DFT results

AMSET (on r2SCAN's bands) predicts that tetragonal HfBaN2 (P4/nmm) (light: 520, lifetime: 1, gap: HSE06, bands: semilocal) has an electron mobility (μe) of the cell's absorber of 62.6 cm²/Vs and a μh in the photovoltaic cell of 25.8 cm²/Vs.